Calculated properties

r2SCAN with HSE06 band edges gives ZnSe(110) covered by Gd (remark: this method failed a lab check: a barrier's change between two contacts on one III–V crystal; this method failed a lab check: a barrier's change between two nitrides or other such compounds on Si or Ge; 4f levels left out) a Schottky barrier Φn of 0.372 eV and a Schottky barrier Φp of 1.92 eV.

r2SCAN with HSE06 band edges predicts that InGaAs2(001) covered by TaSi2 (remark: this method failed a lab check: a barrier's change between two contacts on one III–V crystal; this method failed a lab check: a barrier's change between two nitrides or other such compounds on Si or Ge) has a Schottky barrier Φn of -0.11 eV and a Schottky barrier Φp of 0.62 eV.

r2SCAN with HSE06 band edges predicts that AlAs(001) covered by NbNi3 (remark: this method failed its lab check) has a Schottky barrier Φn of 1.03 eV and a Schottky barrier Φp of 0.96 eV.

r2SCAN with HSE06 band edges gives ZnTe(001) covered by Zr3Si2 (remark: this method failed its lab check) a Schottky barrier Φn of 0.96 eV and a Schottky barrier Φp of 1.00 eV.

r2SCAN+rVV10 with HSE06 band edges gives CuAl(001) (C2/m) on Ga2O3(100) (C2/m) (remark: this method failed a lab check: a barrier's change between two metals on one substrate) a Schottky barrier Φn of -0.03 eV and a Schottky barrier Φp of 4.20 eV.

r2SCAN+rVV10 with HSE06 band edges predicts that 1L-GeS/Cr(110) (remark: the sheet didn't stay whole; this method failed a lab check: a barrier's change between two contacts, against spectra) has a Schottky barrier Φn of 1.57 eV and a Schottky barrier Φp of 0.828 eV.

r2SCAN+rVV10 with HSE06 band edges gives Fm-3m Ag(111) on R-3c Al2O3(01-12) (remark: this method failed a lab check: a barrier's change between two metals on one substrate) a Schottky barrier Φn of 3.91 eV and a Schottky barrier Φp of 4.28 eV. Measurements on Ag on Al2O3 find a Schottky barrier for electrons of 2.71 eV (film, 77 K, thermally grown AlOx, 2.5 nm, Fowler-Nordheim tunnelling onset).

r2SCAN with HSE06 band edges predicts that 4H-SiC(000-1) covered by Ta2C (remark: this method failed its lab check) has a Schottky barrier Φn of 0.19 eV and a Schottky barrier Φp of 2.94 eV.

r2SCAN with HSE06 band edges predicts that c-BN(001) covered by RhGa (remark: this method failed its lab check) has a Schottky barrier Φn of 2.99 eV and a Schottky barrier Φp of 2.79 eV.

r2SCAN+rVV10 with HSE06 band edges gives W(110) (Pm-3n) on GaAs(110) (F-43m) (remark: this method failed a lab check: a barrier's change between two metals on one substrate) a Schottky barrier Φn of 0.52 eV and a Schottky barrier Φp of 0.79 eV. As measured, W on GaAs has a Schottky barrier for electrons of 0.77 eV (300 K, n-type).

r2SCAN+rVV10 with HSE06 band edges gives YSb(100) (Fm-3m) on ZnAl2Te4(100) (I-4) (remark: this method failed a lab check: a barrier's change between two metals on one substrate) a Schottky barrier Φn of 0.172 eV and a Schottky barrier Φp of 2.02 eV.

r2SCAN with HSE06 band edges gives AlP(110) covered by ScB2 (remark: this method failed its lab check) a Schottky barrier Φn of 0.66 eV and a Schottky barrier Φp of 1.60 eV.

r2SCAN+rVV10 with HSE06 band edges predicts that WSi2(001) (I4/mmm) on PbTiO3(100) (Pm-3m) (remark: this method failed a lab check: a barrier's change between two metals on one substrate) has a Schottky barrier Φn of 0.14 eV and a Schottky barrier Φp of 2.57 eV.

r2SCAN+rVV10 with HSE06 band edges predicts that the Zn(0001)/SnO2(101) interface has a Schottky barrier Φn of -0.30 eV.

r2SCAN+rVV10 with HSE06 band edges predicts that W(110) (Im-3m) on InP(110) (F-43m) (remark: this method failed a lab check: a barrier's change between two metals on one substrate) has a Schottky barrier Φn of 0.18 eV and a Schottky barrier Φp of 1.20 eV.

r2SCAN+rVV10 with HSE06 band edges predicts that I4/mmm Gd2BiO2(101) on I41/a CaMoO4(001) (remark: this method failed a lab check: a barrier's change between two metals on one substrate; 4f levels left out) has a Schottky barrier Φn of 0.455 eV and a Schottky barrier Φp of 4.36 eV.